First-principles data

## Np2O5Cl4 in P-1, no. 2
r2SCAN+rVV10 results
hull distance: 104 meV/atom
cohesive energy: 4.77 eV per atom
mass density: 4.78 g/cm^3
ΔHf (incl. SOC): -2.137 eV per atom

## potassium lanthanum uranium selenide K2La2USe6 in C2/m, no. 12
r2SCAN+rVV10 results
hull distance: 49 meV/atom
cohesive energy: 4.87 eV per atom
mass density: 4.79 g/cm^3
ΔHf (incl. SOC): -1.914 eV per atom

## K3Yb(PO4)2 in C2/m, no. 12
DFT-r2SCAN results
hull distance: 6 meV/atom
cohesive energy: 5.16 eV per atom
mass density: 3.86 g/cm^3
ΔHf (incl. SOC): -2.736 eV per atom

## Cs2NpO4(O2) in Immm, no. 71
DFT-r2SCAN results
hull distance: 72 meV/atom
cohesive energy: 4.57 eV per atom
mass density: 5.12 g/cm^3
ΔHf (incl. SOC): -2.058 eV per atom